Computed values

With OFR2, we obtain for trigonal Ti2VSi3C6 in P3m1 a cell volume (Z = 1) of 137.5 Å³.